Computed values

| Compound | Symmetry | Method | Result |
|---|---|---|---|
| HfSn3S3Se5 | P3m1 | LDA | unit-cell volume 280.7 Å³; number of atoms in the cell 12 |
| InGaAsSb | Pmm2 | PBE | unit cell volume (4 atoms) 119.4 Å³; volume per atom 29.84 Å³ |
| TiTaMn4 | P63mc | r²SCAN | cell volume V 167.9 Å³; number of atoms in the cell 12 |
| hafnium vanadium fluoride HfVF6 | I4/mmm | PBEsol | unit cell volume 261.4 Å³; number of formula units Z 2; volume per atom 16.34 Å³ |
| tin germanide SnGe2 | Imm2 | r2SCAN+SOC | cell volume V (12 atoms) 320.4 Å³ |
| EuZn2PN4 | I-42m | r²SCAN | unit-cell volume (16 atoms) 185.4 Å³ |
| Ba-Sr-Mg compound Ba6Sr2Mg | Cm | PBEsol | unit cell volume 938.2 Å³; number of atoms in the cell 18; volume per atom 52.12 Å³ |
| Zr-Cu-Sn compound Zr5CuSn3 | P63/mcm | r²SCAN | cell volume 380.3 Å³; number of formula units Z 2 |
| Ti4PAsBiSb | P2/m | MACE-MPA-0 (machine-learned potential) | unit cell volume (8 atoms) 152.4 Å³ |
| BaPtZn | P-6m2 | LDA | conventional cell volume 72.93 Å³; number of atoms in the cell 3 |
| La-Co-Ga compound La2CoGa8 | P4/mmm | PET-OMat-S (machine-learned potential) | cell volume V 222.5 Å³; number of atoms in the cell 11 |
| silver zirconium oxide Ag2ZrO3 | C2/m | HSE06 | cell volume (Z = 4) 367.4 Å³; volume per atom 15.31 Å³ |